First-principles data

* LaCrRuO<sub>6</sub> (No. 2): r²SCAN+U (remark: without LO-TO splitting) highest zone-center phonon frequency 711 cm⁻¹